Crystal & Space group & Theory & Result \\
\hline
CaYAlO$_4$ & I4mm, no. 107 & r2SCAN & conventional cell volume (14 atoms) 156.2 Å³ \\
SnGe$_2$Si$_5$ & P3m1, no. 156 & rev-vdW-DF2 & conventional cell volume 182.5 Å³; number of atoms in the cell 8 \\